Calculated properties

PbFePtO6 in P-3 | r2SCAN meta-GGA | mean Fe spin magnetic moment including the spin polarization it induces: 3 Bohr magnetons
C3H9Cl3MnN2O2 in Pca21 | r²SCAN+U+rVV10 | mean Mn spin magnetic moment including the spin polarization it induces: 5 Bohr magnetons